Calculated properties

formula, space group, theory, result
Mg₂Pd₃Au₄, "C2/m, #12", r2SCAN meta-GGA, distance to the convex hull 64 meV atom⁻¹; cohesive energy (E_coh) 3.70 eV atom⁻¹; electronic density of states at the Fermi level N(EF) 0.30 per eV per atom; band value of the electronic specific heat coefficient 6.48 mJ/(mol K²); crystallographic density Dx 13.04 g cm⁻³; energy of formation including the spin-orbit interaction -0.440 eV atom⁻¹
Ni₂InGa, "P6₃/mmc, #194", r2SCAN meta-GGA, distance to the convex hull 21 meV atom⁻¹; cohesive energy (E_coh) 3.93 eV atom⁻¹; electronic density of states at the Fermi level N(EF) 0.43 per eV per atom; band value of the electronic specific heat coefficient 4.04 mJ/(mol K²); crystallographic density Dx 8.81 g cm⁻³